{"compound": "Au9In3Bi2Sb", "space_group": "R3", "method": "DFT-r2SCAN", "volume of the conventional unit cell (hexagonal axes) [Å³]": 1032, "number of atoms in the cell": 45}
{"compound": "CdI2-type SiS2", "space_group": "P-3m1", "method": "MACE-MPA-0+D3(BJ) (machine-learned potential)", "volume of the conventional unit cell [Å³]": 54.40, "number of atoms in the cell": 3}
{"compound": "Zn2Ge3O8", "space_group": "P4_332", "method": "DFT-r2SCAN", "volume of the conventional unit cell [Å³]": 554.8, "number of atoms in the cell": 52}
{"compound": "ScB", "space_group": "R-3m", "method": "DFT (LDA)", "volume of the conventional unit cell (hexagonal axes) [Å³]": 156.6, "number of atoms in the cell": 12, "volume per atom [Å³]": 13.05}
{"compound": "C2H4N2Se2", "space_group": "P21/c", "method": "r²SCAN+D3(BJ)", "volume of the conventional unit cell [Å³]": 268.5, "number of formula units Z": 2}
{"compound": "lithium niobate-type FeTiO3", "method": "DFT-r2SCAN", "volume of the conventional unit cell (hexagonal axes) [Å³]": 309.0, "number of atoms in the cell": 30}
{"compound": "FePd3Cu", "space_group": "Cmcm", "method": "DFT-r2SCAN", "volume of the conventional unit cell (20 atoms) [Å³]": 276.1}
{"compound": "ZrPt2Se4Te2", "space_group": "P-3m1", "method": "rVV10", "volume of the conventional unit cell [Å³]": 225.3, "number of atoms in the cell": 9, "volume per atom [Å³]": 25.03}
{"compound": "SrAl2Si2", "space_group": "P-3m1", "method": "PW91", "volume of the conventional unit cell [Å³]": 114.5, "number of formula units Z": 1}
{"compound": "La4ScSbSe2", "space_group": "P2/m", "method": "DFT-HSE06", "volume of the conventional unit cell [Å³]": 248.4, "number of formula units Z": 1}
{"compound": "CsPbCl3", "space_group": "R3m", "method": "SevenNet-l3i5 (machine-learned potential)", "volume of the conventional unit cell (hexagonal axes) [Å³]": 566.7, "number of atoms in the cell": 15, "volume per atom [Å³]": 37.78}
{"compound": "SrInNiO4", "space_group": "Pnma", "method": "PBE+U", "volume of the conventional unit cell (28 atoms) [Å³]": 458.4}
{"compound": "MnV2O5", "space_group": "Cmcm", "method": "r²SCAN+U", "volume of the conventional unit cell (32 atoms) [Å³]": 422.1}
{"compound": "RePt2", "space_group": "Cmcm", "method": "r²SCAN-L", "volume of the conventional unit cell [Å³]": 182.6, "number of formula units Z": 4, "volume per atom [Å³]": 15.22}
{"compound": "UAsS", "space_group": "P4/nmm", "method": "r²SCAN+rVV10", "volume of the conventional unit cell (Z = 2) [Å³]": 126.5}
{"compound": "BaCoGa6", "space_group": "P4/mmm", "method": "DFT-r2SCAN", "volume of the conventional unit cell [Å³]": 155.4, "number of atoms in the cell": 8, "volume per atom [Å³]": 19.42}